Calculated properties

compound & symmetry & theory & result \\
\hline
B2 TiCo & - & PBEsol & cell volume 25.40 Å³; number of atoms in the cell 2; volume per atom 12.70 Å³ \\
C$_{9}$H$_{7}$NO$_{2}$ & P2$_{1}$, no. 4 & r2SCAN+rVV10 & cell volume 352.3 Å³; number of formula units Z 2; volume per atom 9.270 Å³ \\